Simulation summary

cubic NaClO3 | r²SCAN | E_above_hull 121 meV/atom | cohesive energy of the solid 2.91 eV/atom | mass density 2.53 g/cm^3; vs observed: density = 2.49 g/cm³ (FeSi type)
monoclinic actinium ruthenium oxide Ac3Ru2O10 in C2/m | r²SCAN | magnetization M 0.00 μB per atom